When Zr5Ir3 in P63/mcm is calculated with r2SCAN, the bulk modulus B<sub>0</sub> is 168 GPa.
We ran PBEsol on Ga<sub>2</sub>Al<sub>4</sub>AsSb<sub>5</sub> in #156 and found that its bulk modulus B<sub>0</sub> is 56 GPa.
When SrIn<sub>2</sub>As<sub>2</sub> in #194 is calculated with r2SCAN+rVV10, Reuss's bound at 300 K, the bulk modulus B<sub>0</sub> is 50 GPa.
When TiTaMo6 in Amm2 is calculated with r2SCAN, the bulk modulus B<sub>0</sub> is 244 GPa.
When BiSbSeBr in #166 is calculated with r2SCAN+rVV10, the bulk modulus B<sub>0</sub> is 25 GPa.
We ran r2SCAN on V3Mn6AlSi2 in Immm and found that its bulk modulus B<sub>0</sub> is 111 GPa.
When Zr<sub>6</sub>FeRu<sub>5</sub> in #71 is calculated with r2SCAN, the bulk modulus B<sub>0</sub> is 182 GPa.
We ran r2SCAN on MgAu<sub>6</sub>Ga in #123 and found that its bulk modulus B<sub>0</sub> is 127 GPa.
We ran PBEsol on HfTi<sub>3</sub>W<sub>2</sub>Al<sub>2</sub> in #224 and found that its bulk modulus B<sub>0</sub> is 164 GPa.
We ran r2SCAN on Y<sub>2</sub>FeIrAl<sub>4</sub> in #38 and found that its bulk modulus B<sub>0</sub> is 94 GPa.
When CsCaClBr2 in Cmcm is calculated with PET-MAD-S 1.6 (machine-learned potential), the bulk modulus B<sub>0</sub> is 21 GPa.
When MgAg<sub>2</sub> in #63 is calculated with r2SCAN, the bulk modulus B<sub>0</sub> is 81 GPa.